Simulation summary

compound	space group	functional	remark	result
monoclinic MgVS2	C2/m, #12	PBEsol	-	unit cell volume (Z = 2) 128.2 Å³; volume per atom 16.03 Å³
monoclinic Mg3CoF8	C2/m, #12	MACE-MPA-0 (machine-learned potential)	-	unit cell volume 279.6 Å³; number of atoms in the cell 24; volume per atom 11.65 Å³
hexagonal Ca3Au2AgTl3	P-62m, #189	MACE-MPA-0 (machine-learned potential)	-	unit cell volume 229.2 Å³; number of atoms in the cell 9
tetragonal KMnAs	P4/nmm, #129	PBEsol	-	unit cell volume 139.9 Å³; number of atoms in the cell 6; volume per atom 23.31 Å³
trigonal Mg8S4Se3Te	P3m1, #156	MACE-MPA-0 (machine-learned potential)	-	unit cell volume 416.1 Å³; number of atoms in the cell 16; volume per atom 26.01 Å³
rhombohedral PbLaFe2O6	R32, #155	PBEsol	-	unit cell volume (hexagonal axes, 30 atoms) 334.7 Å³
MgZn2O3	I-4m2	PBEsol	-	unit cell volume (Z = 2) 142.2 Å³
tetragonal La2TiRuO6	P4/mmm, #123	PBE	-	unit cell volume 124.5 Å³; number of formula units Z 1
Li2Mn2Te3	P-3m1	r²SCAN+rVV10	-	unit cell volume 189.1 Å³; number of atoms in the cell 7; volume per atom 27.01 Å³
monoclinic LiMnP2S6	C2/c, #15	r²SCAN+rVV10	-	unit cell volume (40 atoms) 836.0 Å³
BaCr2RuO6	Ama2	r²SCAN+U	-	unit cell volume (Z = 4) 568.4 Å³
hexagonal YNiGa	P63/mmc, #194	PBEsol	-	unit cell volume (Z = 2) 107.4 Å³; volume per atom 17.91 Å³
orthorhombic Ca3Pd4Pb13	Pmma, #51	r2SCAN	-	unit cell volume (Z = 2) 1075 Å³
body-centered tetragonal Ga	-	LDA	-	unit cell volume 34.31 Å³; number of atoms in the cell 2
CaYAlO4	I4mm	PBE	-	unit cell volume (14 atoms) 160.2 Å³
Ba3Fe2O6	P21/c	r²SCAN+U	-	unit cell volume (22 atoms) 443.1 Å³
orthorhombic Ca4FePtO8	Cmmm, #65	r2SCAN	-	unit cell volume (28 atoms) 347.7 Å³; volume per atom 12.42 Å³
triclinic FeGa7(BAs4O16)(AsO4)5	P1, #1	r²SCAN+U	-	unit cell volume 726.3 Å³; number of atoms in the cell 54
rhombohedral CSi3	R-3, #148	RPBE	doubtful: the cells may differ in a second way, such as a distortion that only some of them made, so their differences needn't come from the stated change	unit cell volume (hexagonal axes, Z = 6) 330.8 Å³; volume per atom 13.79 Å³
rhombohedral InAsNi2O6	R3, #146	CHGNet 0.3.0 (machine-learned potential)	-	unit cell volume (hexagonal axes, Z = 3) 322.1 Å³
trigonal BaIn2SiSe2S4	P31, #144	HSE06+D3	-	unit cell volume 751.5 Å³; number of formula units Z 3
Ga4PSb3	Cm	r2SCAN	-	unit cell volume (16 atoms) 424.6 Å³; volume per atom 26.54 Å³
tetragonal Rb2NaLiTe2	P4/nmm, #129	r²SCAN+rVV10	-	unit cell volume 410.2 Å³; number of formula units Z 2
CeRhCd2In3	P-4m2	PET-OMat-S (machine-learned potential)	-	unit cell volume (7 atoms) 167.5 Å³
orthorhombic HfNb3C4	Cmmm, #65	r2SCAN	-	unit cell volume 184.5 Å³; number of atoms in the cell 16
triclinic Ni3AuSn2Bi	P1, #1	HSE06	-	unit cell volume (Z = 1) 124.6 Å³
trigonal Cs2HfF6	P-3m1, #164	r²SCAN+rVV10	-	unit cell volume (Z = 1) 169.1 Å³
cubic LiFeIn4O8	F-43m, #216	r²SCAN+U	-	unit cell volume 706.2 Å³; number of formula units Z 4; volume per atom 12.61 Å³
tetragonal La7O8Te2	I4mm, #107	r²SCAN+D4	-	unit cell volume (34 atoms) 767.7 Å³
YZrN2	P4/mmm	PET-OMat-S (machine-learned potential)	-	unit cell volume (Z = 1) 53.03 Å³
cubic NbMnFeSn	F-43m, #216	optPBE-vdW	-	unit cell volume 233.7 Å³; number of formula units Z 4; volume per atom 14.60 Å³
monoclinic CsHgI2F	P21/m, #11	r²SCAN+rVV10	-	unit cell volume 356.0 Å³; number of formula units Z 2